Computed values

## Ba4 Nb2 O12 W1 [R-3m]
r²SCANh results
unit-cell volume (hexagonal axes): 817.4 Å³
number of atoms in the cell: 57

## CsCl-type TiRu
r²SCAN results
unit-cell volume: 28.84 Å³
number of atoms in the cell: 2

## Ba2 Ir3 O12 Sn1 [C2]
r²SCAN results
unit-cell volume: 518.8 Å³
number of atoms in the cell: 36

## Ba1 Mg1 O6 Sr1 Ta1 [F-43m]
r²SCAN results
unit-cell volume: 532.8 Å³
number of formula units Z: 4
volume per atom: 13.32 Å³

## Na3SbS4 [I-43m]
PBEsol results
unit-cell volume (Z = 2): 359.4 Å³

## Ag1 Ba1 Li2 Zn1 [I4mm]
AM05 results
unit-cell volume: 243.9 Å³
number of atoms in the cell: 10

## C1 Hf2 N2 Zr1 [I4/mmm]
PBEsol results
unit-cell volume (Z = 2): 141.6 Å³
volume per atom: 11.80 Å³

## Nb1 Rh1 Si1 [F-43m]
LDA results
unit-cell volume (12 atoms): 196.1 Å³